Ca2CmTaO6 (space group Pc)
functional: r²SCAN shifted to the HSE06 gap
E_onset (direct absorption, α = 1/μm): 5.73 eV
computed optical absorption onset relative to Eg: 0.32 eV
E_onset (direct absorption, α = 10/μm): 5.81 eV
coefficient of direct absorption for 589 nm light: 0.00 per μm
ideal solar conversion efficiency of a 0.5 micron thick PV cell without phonon-assisted absorption: 0.0 %

B11 Ba4 F1 O20 (space group Cmc2_1)
functional: r²SCAN shifted to the HSE06 gap
E_onset (direct absorption, α = 1/μm): 7.07 eV
computed optical absorption onset relative to Eg: 0.38 eV
E_onset (direct absorption, α = 10/μm): 7.81 eV
coefficient of direct absorption for 589 nm light: 0.00 per μm
ideal solar conversion efficiency of a 0.5 micron thick PV cell without phonon-assisted absorption: 0.0 %

Cs1 F6 K1 Pt1 (space group P-31c)
functional: r²SCAN shifted to the HSE06 gap with spin–orbit coupling
E_onset (direct absorption, α = 1/μm): 7.28 eV
computed optical absorption onset relative to Eg: 2.45 eV
E_onset (direct absorption, α = 10/μm): 7.68 eV
coefficient of direct absorption for 589 nm light: 0.00 per μm
ideal solar conversion efficiency of a 0.5 micron thick PV cell without phonon-assisted absorption: 0.0 %

F4 H3 K1 (space group R-3c)
functional: r²SCAN shifted to the HSE06 gap
E_onset (direct absorption, α = 1/μm): 10.07 eV
computed optical absorption onset relative to Eg: 0.08 eV
E_onset (direct absorption, α = 10/μm): 10.72 eV
coefficient of direct absorption for 589 nm light: 0.00 per μm
ideal solar conversion efficiency of a 0.5 micron thick PV cell without phonon-assisted absorption: 0.0 %

Bi1 Li3 Mn1 O6 (space group C2)
functional: r²SCAN+U shifted to the HSE06 gap
E_onset (direct absorption, α = 1/μm): 3.73 eV
computed optical absorption onset relative to Eg: 0.13 eV
E_onset (direct absorption, α = 10/μm): 4.00 eV
coefficient of direct absorption for 589 nm light: 0.00 per μm
ideal solar conversion efficiency of a 0.5 micron thick PV cell without phonon-assisted absorption: 0.5 %

C18H26CuN4O8S2 (space group P-1)
functional: r²SCAN+rVV10 shifted to the HSE06 gap
E_onset (direct absorption, α = 1/μm): 3.32 eV
computed optical absorption onset relative to Eg: 0.29 eV
E_onset (direct absorption, α = 10/μm): 3.58 eV
coefficient of direct absorption for 589 nm light: 0.00 per μm
ideal solar conversion efficiency of a 0.5 micron thick PV cell without phonon-assisted absorption: 1.3 %

Ca2AlVO6 (space group C2/m)
functional: r²SCAN shifted to the HSE06 gap
E_onset (direct absorption, α = 1/μm): 3.03 eV
computed optical absorption onset relative to Eg: 0.23 eV
E_onset (direct absorption, α = 10/μm): 3.36 eV
coefficient of direct absorption for 589 nm light: 0.00 per μm
ideal solar conversion efficiency of a 0.5 micron thick PV cell without phonon-assisted absorption: 4.5 %

C14H8Mn2N12W (space group P-1)
functional: r²SCAN+rVV10 shifted to the HSE06 gap
E_onset (direct absorption, α = 1/μm): 3.24 eV
computed optical absorption onset relative to Eg: 0.16 eV
E_onset (direct absorption, α = 10/μm): 4.07 eV
coefficient of direct absorption for 589 nm light: 0.00 per μm
ideal solar conversion efficiency of a 0.5 micron thick PV cell without phonon-assisted absorption: 2.4 %

C16H14N2O3S2 (space group P-1)
functional: r²SCAN+rVV10 shifted to the HSE06 gap
E_onset (direct absorption, α = 1/μm): 3.57 eV
computed optical absorption onset relative to Eg: 0.06 eV
E_onset (direct absorption, α = 10/μm): 3.62 eV
coefficient of direct absorption for 589 nm light: 0.00 per μm
ideal solar conversion efficiency of a 0.5 micron thick PV cell without phonon-assisted absorption: 1.0 %

Ga1 O12 Rb2 Si4 Tb1 (space group C2/c)
functional: r²SCAN shifted to the HSE06 gap
remark: 4f levels left out
E_onset (direct absorption, α = 1/μm): 6.73 eV
computed optical absorption onset relative to Eg: 0.80 eV
E_onset (direct absorption, α = 10/μm): 7.85 eV
coefficient of direct absorption for 589 nm light: 0.00 per μm
ideal solar conversion efficiency of a 0.5 micron thick PV cell without phonon-assisted absorption: 0.0 %

Br2 Fr5 H3 (space group C2/m)
functional: r²SCAN+rVV10 shifted to the HSE06 gap
E_onset (direct absorption, α = 1/μm): 3.65 eV
computed optical absorption onset relative to Eg: 0.20 eV
E_onset (direct absorption, α = 10/μm): 4.23 eV
coefficient of direct absorption for 589 nm light: 0.00 per μm
ideal solar conversion efficiency of a 0.5 micron thick PV cell without phonon-assisted absorption: 0.7 %

C36H34CoN2O6 (space group P-1)
functional: r²SCAN+rVV10 shifted to the HSE06 gap
E_onset (direct absorption, α = 1/μm): 2.89 eV
computed optical absorption onset relative to Eg: 0.24 eV
E_onset (direct absorption, α = 10/μm): 3.59 eV
coefficient of direct absorption for 589 nm light: 0.00 per μm
ideal solar conversion efficiency of a 0.5 micron thick PV cell without phonon-assisted absorption: 3.4 %